Calculated properties

Mg4CdZnS6 (space group No. 10) / HSE06 hybrid DFT / d_min(Mg–first shell): 2.574 Å / longest Mg bond length in the first coordination shell: 2.637 Å